DFT results

- vimsite (calcium metaborate dihydrate), conduction electrons: r2SCAN + SOC Seebeck coefficient at 900 K and a carrier concentration of 1e+18 cm⁻³ -562 μV/K, Seebeck coefficient at 900 K and a carrier concentration of 1e+19 cm⁻³ -365 μV/K, Seebeck coefficient at 900 K and a carrier concentration of 1e+20 cm⁻³ -179 μV/K